Simulation summary

- orthorhombic InNb5 (Cmmm, No. 65): r²SCAN r2SCAN Fermi-surface spread of the superconducting gap Δk, including any spin-orbit correction 36 %, r2SCAN London penetration depth λL in the clean limit, including any SOC correction 59 nm, clean-limit coherence length (r2SCAN, with any SOC correction) 99 nm, λep⟨(ħω)²⟩ in r²SCAN, including any correction for spin–orbit coupling 208 meV², Allen-Dynes logarithmic average frequency ωln (r2SCAN, any SOC correction included) 15.6 meV